Computed values

Ni4Cu2InGa (I4/mmm) by DFT (PBEsol) → unit cell volume 193.2 Å³, number of formula units Z 2
Sc14HfNb (Amm2) by r2SCAN meta-GGA → unit cell volume 772.5 Å³, number of atoms in the cell 32
rock-salt SrO (Fm-3m) by r²SCAN+rVV10 → unit cell volume (Z = 4) 135.8 Å³
Sr2Sb2O2S3 (C2/m) by r²SCAN+rVV10 → unit cell volume (18 atoms) 388.2 Å³, volume per atom 21.57 Å³
CrPt3 (I4/mmm) by DFT (PBEsol) → volume of the unit cell 229.7 Å³, number of formula units Z 4, volume per atom 14.35 Å³
Mg2YFe2 (I4/mmm) by DFT (PBEsol) → cell volume V (10 atoms) 186.1 Å³
CdAt2 (R-3m) by r²SCAN+rVV10 → unit-cell volume (hexagonal axes, 18 atoms) 694.6 Å³
NiP2TeO8 (P21/m) by r²SCAN+U → unit-cell volume (Z = 2) 290.6 Å³
Ge4SSe2Te (Cm) by DFT (PBE) → unit-cell volume 402.7 Å³, number of formula units Z 2
Cu2CdGeSeTe3 (Cm) by SG4 → cell volume (16 atoms) 423.6 Å³, volume per atom 26.47 Å³
TaVAu4Ni2 (C222) by r2SCAN meta-GGA → volume of the conventional unit cell (Z = 2) 244.3 Å³
Nb2MoRu4Ag (P4/mmm) by MS-PBEl → volume of the conventional unit cell (8 atoms) 122.0 Å³, volume per atom 15.25 Å³